When BaHgSe2 [Pmc21] is calculated with r2SCAN+rVV10, the cell volume (16 atoms) is 496.2 Å³.
When Na2CdF4 [P21/c] is calculated with r²SCAN, the cell volume is 200.6 Å³, the number of atoms in the cell is 14 and the volume per atom is 14.33 Å³.